Calculated properties

We ran GFN1-xTB (tight binding) on B3N2As (space group I-4m2) and found that its conventional cell volume (12 atoms) is 98.99 Å³.

When ScV6Sn6 (space group P6/mmm) is calculated with DFT-r2SCAN, the conventional cell volume is 235.2 Å³ and the number of formula units Z is 1.

We ran DFT-PBE on Fe3NiSb3As5 (space group Pm, #6) and found that its conventional cell volume is 209.8 Å³ and its number of formula units Z is 1.

When RbMnHfF7 (space group Cmcm) is calculated with PBE+U, the conventional cell volume (Z = 4) is 626.4 Å³.

We ran DFT-PBEsol on Hg3SSe2 (space group Imm2, #44) and found that its conventional cell volume (Z = 2) is 333.6 Å³ and its volume per atom is 27.80 Å³.

We ran r2SCAN+U on CuMgCoO3 (space group P4/nmm) and found that its conventional cell volume is 113.4 Å³ and its number of atoms in the cell is 12.

We ran SevenNet-l3i5 (machine-learned potential) on Mg3ZnO4 (space group Imm2) and found that its conventional cell volume is 184.0 Å³, its number of formula units Z is 2 and its volume per atom is 11.50 Å³.

When ZrAgZn2 (space group Fm-3m, #225) is calculated with optB88-vdW, the conventional cell volume is 266.7 Å³ and the number of formula units Z is 4.

We ran DFT-PBEsol on In2GaP2As (space group I-4m2, #119) and found that its conventional cell volume is 292.8 Å³ and its number of formula units Z is 2.

When Ta5Ge3 (space group I4/mcm, #140) is calculated with DFT-r2SCAN, the conventional cell volume (32 atoms) is 528.0 Å³.

When TiCu2Ga (space group Fm-3m, #225) is calculated with DFT-PBEsol, the conventional cell volume is 209.2 Å³ and the number of formula units Z is 4.

When Mo3WSe12 (space group R-3) is calculated with GFN1-xTB (tight binding), the conventional cell volume (hexagonal axes) is 1010 Å³ and the number of formula units Z is 3.

When Ba2HfZrO6 (space group Fm-3m) is calculated with r2SCAN+U, the conventional cell volume (40 atoms) is 588.8 Å³ and the volume per atom is 14.72 Å³.

When Lu2C3N6 (space group R32) is calculated with SCAN+rVV10, the conventional cell volume (hexagonal axes) is 492.5 Å³ and the number of atoms in the cell is 33.

We ran DFT-PBEsol on Cs2PbGeCl6 (space group Fm-3m, #225) and found that its conventional cell volume (40 atoms) is 1268 Å³.

We ran DFT-PBE on lithium niobate (LiNbO3) (space group C2/m, #12) and found that its conventional cell volume is 251.5 Å³ and its number of atoms in the cell is 20.

We ran r2SCANh on stolzite (lead tungstate) and found that its conventional cell volume is 359.8 Å³ and its number of formula units Z is 4.

We ran DFT (LDA) on Ca2NbN3 (space group C2/c) and found that its conventional cell volume (Z = 4) is 352.8 Å³.

When Sc2Ni3Si5 (space group Cmc2_1, #36) is calculated with DFT-r2SCAN, the conventional cell volume is 547.2 Å³ and the number of formula units Z is 4.

We ran DFT-r2SCAN on Ni5InGa2 (space group I4/mmm) and found that its conventional cell volume is 196.3 Å³ and its number of atoms in the cell is 16.

When Ba6Sn3Al2In (space group Cm, #8) is calculated with PET-OMat-S (machine-learned potential), the conventional cell volume is 1072 Å³, the number of atoms in the cell is 24 and the volume per atom is 44.65 Å³.

We ran DFT-r2SCAN on WRuNi2 (space group Cmmm, #65) and found that its conventional cell volume (8 atoms) is 99.88 Å³.

When Na2Ca3Si3O10 (space group C2/c, #15) is calculated with DFT-r2SCAN, the conventional cell volume (Z = 4) is 944.6 Å³ and the volume per atom is 13.12 Å³.

We ran DFT (LDA) on Ti2PdFeZn2In2 (space group P-4m2) and found that its conventional cell volume is 118.1 Å³ and its number of formula units Z is 1.